Calculated properties

r2SCAN+rVV10 run on Cs2Hg3Ti2S8 in P-1 finished: energy of formation = -1.03 eV/atom
PBEsol run on AlGeSb in P-3m1, #164 finished: energy of formation = 0.05 eV/atom
r2SCAN run on TaNbRe4Mo2 in P-4m2, #115 finished: energy of formation = -0.10 eV/atom
PBEsol run on NiIn2O4 in Imma, #74 finished: energy of formation = -1.33 eV/atom
r2SCAN run on lanthanum tungsten nitride (LaWN3) in Cmcm, #63 finished: energy of formation = -1.14 eV/atom
r2SCAN+rVV10 run on spinel CuInSnS4 in Imma, #74 finished: energy of formation = -0.61 eV/atom
PBEsol run on Al3B5P5As3 in P3m1, #156 finished: energy of formation = -0.11 eV/atom
r2SCAN+rVV10 run on RhAsSe in P213 finished: energy of formation = -0.68 eV/atom